Computed values

## C14H16Cl2N2O6 [No. 2]
r2SCAN+D4 results
unit cell volume (Z = 1): 380.1 Å³

## RbCd18Zn17Se35Cl [No. 6]
HSEsol results
unit cell volume (72 atoms): 1826 Å³
volume per atom: 25.36 Å³

## MgGa2GeN4 [No. 121]
r2SCAN+rVV10 results
unit cell volume: 183.4 Å³
number of formula units Z: 2

## ZnInGaSnP4 [No. 82]
HSE06+D3 results
unit cell volume: 352.2 Å³
number of atoms in the cell: 16

## HfCoGe2Si2 [No. 160]
AM05 results
unit cell volume (hexagonal axes, 18 atoms): 285.9 Å³

## Cs2ClBr [P4/mmm]
SCAN results
unit cell volume: 149.8 Å³
number of atoms in the cell: 4

## C11H6O4 [No. 2]
r2SCAN+rVV10 results
unit cell volume (Z = 2): 398.2 Å³

## Si3C2Ge [No. 44]
PBEsol results
unit cell volume: 157.4 Å³
number of formula units Z: 2

## ZrS2 [No. 227]
r2SCAN results
unit cell volume (48 atoms): 1145 Å³
volume per atom: 23.85 Å³

## ordered Mg0.6Zn0.4O [No. 71]
PBE results
unit cell volume: 196.8 Å³
number of atoms in the cell: 20

## In4P2AsSb [No. 115]
LDA results
unit cell volume: 219.2 Å³
number of atoms in the cell: 8

## NaSnP [P63mc]
r2SCAN+D3(BJ) results
unit cell volume: 148.9 Å³
number of formula units Z: 2
volume per atom: 24.82 Å³

## beta-tin Si [No. 141]
PET-MAD-S 1.6 (machine-learned potential) results
unit cell volume (4 atoms): 60.94 Å³

## Mg2HfO4 [No. 74]
r2SCAN results
unit cell volume (Z = 4): 327.7 Å³

## Ag2CdGeTe4 [No. 121]
SCAN+rVV10 results
unit cell volume (16 atoms): 500.3 Å³

## In2AsPS6 [No. 47]
HSE06 results
unit cell volume: 535.5 Å³
number of atoms in the cell: 20
volume per atom: 26.78 Å³

## In2NP [No. 115]
MACE-MPA-0 (machine-learned potential) results
unit cell volume: 81.82 Å³
number of atoms in the cell: 4

## Ti2Hg4N [P-3m1]
r2SCAN results
unit cell volume (Z = 1): 124.4 Å³

## AlMo3 [No. 225]
HSE06 results
unit cell volume: 242.5 Å³
number of atoms in the cell: 16
volume per atom: 15.16 Å³

## CdHfPd2 [No. 225]
r2SCAN results
unit cell volume (16 atoms): 276.6 Å³

## Cu2RhTeO6 [P-1]
r2SCAN+U results
unit cell volume: 246.8 Å³
number of atoms in the cell: 20

## Cu2Se [Pn-3m]
r2SCAN results
unit cell volume: 138.9 Å³
number of atoms in the cell: 6

## K4ZnBi2 [No. 166]
r2SCAN+rVV10 results
unit cell volume (hexagonal axes): 917.1 Å³
number of atoms in the cell: 21

## YbOCl [No. 166]
r2SCAN+rVV10 results
unit cell volume (hexagonal axes, Z = 6): 328.3 Å³

## Ba2PbP2 [P-4m2]
MACE-MPA-0 (machine-learned potential) results
unit cell volume (5 atoms): 169.4 Å³

## LiZnPS4 [I-4]
r2SCAN results
unit cell volume (Z = 2): 282.1 Å³

## MnFeB2 [No. 26]
r2SCAN results
unit cell volume (Z = 2): 66.48 Å³

## Rh2ZnPtBi8 [No. 139]
HSE03 results
unit cell volume (Z = 2): 621.0 Å³

## Cu5Sn6Sb2 [R-3m]
r2SCAN+rVV10 results
unit cell volume (hexagonal axes): 811.2 Å³
number of atoms in the cell: 39

## Ni6Ir15Pt4Ga2 [C2/m]
r2SCAN results
unit cell volume (Z = 2): 739.3 Å³

## L12 MnZn3 [No. 221]
PBE results
remark: not the ground state
unit cell volume: 55.34 Å³
number of formula units Z: 1

## Zn6S5Se [No. 156]
PET-MAD-S 1.6 (machine-learned potential) results
unit cell volume: 241.1 Å³
number of atoms in the cell: 12